DFT results

1. Ge1 Hf2 O8 Si1 in I-4m2, no. 119: PBE unit cell volume 274.0 Å³, number of formula units Z 2
2. Cl2 Hf1 S2 in P-1, no. 2: rVV10 conventional cell volume 236.4 Å³, number of formula units Z 2
3. Sr6Si2NH in P4/m: r2SCAN unit-cell volume (Z = 1) 271.8 Å³, volume per atom 27.18 Å³
4. Ge4 Mo1 W1 in Cmmm, no. 65: LAK unit cell volume (12 atoms) 184.9 Å³, volume per atom 15.41 Å³
5. Cs4RuO4 in C2/m: r2SCAN volume of the unit cell (Z = 2) 443.3 Å³, volume per atom 24.63 Å³
6. NaCl-type gallium(III) nitride: PBEsol volume of the conventional unit cell (8 atoms) 75.30 Å³
7. In1 Ir1 O4 in I4_1md, no. 109: PBEsol volume of the conventional unit cell 280.1 Å³, number of atoms in the cell 24
8. O5 Se2 Ti1 in C2/c, no. 15: r2SCAN+U+rVV10 volume of the conventional unit cell (Z = 4) 443.5 Å³
9. CsCl-type LiAg in Pm-3m, no. 221: r2SCAN unit cell volume 31.34 Å³, number of atoms in the cell 2
10. BaCu2O2 in I41/amd: r2SCANh unit cell volume (20 atoms) 328.4 Å³
11. Ba3In2As3P in Cm: PBEsol conventional cell volume 535.8 Å³, number of formula units Z 2, volume per atom 29.76 Å³
12. scheelite-type YAsO4 in I41/a: LDA unit cell volume (Z = 4) 268.6 Å³, volume per atom 11.19 Å³
13. Fe1 O48 P1 Si22 in P1, no. 1: r2SCAN unit cell volume (72 atoms) 913.7 Å³
14. TiSnO4 in F-43m: rigid-ion Morse (force field) volume of the unit cell (Z = 4) 624.5 Å³, volume per atom 26.02 Å³
15. B20 CoSi in P213: PBEsol volume of the unit cell (Z = 4) 84.43 Å³
16. La6 O2 Zr3 in I4/mmm, no. 139: r2SCAN+rVV10 unit cell volume (22 atoms) 614.6 Å³
17. Sr2ZrTiO6 in Fm-3m: LDA unit cell volume (40 atoms) 504.2 Å³
18. tungsten diphosphide in Cmc2_1, no. 36: PET-OMAD-S (machine-learned potential) unit-cell volume (Z = 4) 174.2 Å³
19. As3 Ru3 Sn4 in Im-3m, no. 229: r2SCAN cell volume V 759.2 Å³, number of formula units Z 4
20. FeGaZn in Pmmm: PBEsol cell volume 44.31 Å³, number of atoms in the cell 3, volume per atom 14.77 Å³
21. Al1 F5 Fe1 in Immm, no. 71: SevenNet-0 (machine-learned potential) unit cell volume (14 atoms) 172.0 Å³
22. Ga1 Mn6 Pb5 Zr1 in P-6m2, no. 187: SevenNet-l3i5 (machine-learned potential) (remark: not the ground state) cell volume 247.3 Å³, number of formula units Z 1
23. C16 Nb7 Pd1 Zr8 in P-1, no. 2: r2SCAN volume of the conventional unit cell 386.6 Å³, number of atoms in the cell 32, volume per atom 12.08 Å³
24. C2 Os1 in Pmmn, no. 59: PET-OMAD-S (machine-learned potential) unit cell volume 67.25 Å³, number of atoms in the cell 6, volume per atom 11.21 Å³
25. α-molybdic oxide in Pnma, no. 62: r2SCAN+U unit cell volume (Z = 4) 207.5 Å³
26. Hf2 La1 Na1 Te6 in Amm2, no. 38: MACE-MPA-0 (machine-learned potential) unit cell volume (20 atoms) 719.9 Å³
27. Ag1 Ba1 F1 Se1 in Cmme, no. 67: HSE06 unit cell volume (16 atoms) 386.1 Å³
28. HfZr4In in P2/m: HSE06 cell volume V 136.0 Å³, number of formula units Z 1
29. zircon-type hafnium orthosilicate: MACE-MPA-0 (machine-learned potential) unit-cell volume 264.1 Å³, number of formula units Z 4, volume per atom 11.00 Å³
30. bilayer nickelate La326: r2SCAN unit cell volume 301.6 Å³, number of formula units Z 2, volume per atom 13.71 Å³
31. Ag1 Al3 in C2/m, no. 12: PBE unit cell volume (16 atoms) 271.0 Å³
32. As1 Ge1 In1 S1 in R3m, no. 160: r2SCAN cell volume (hexagonal axes, Z = 3) 316.8 Å³